Calculated properties

With r2SCAN+rVV10, we obtain for Ac1 K2 Pu1 S4 [P2/m] a magnetic moment of 5.00 μB per formula unit.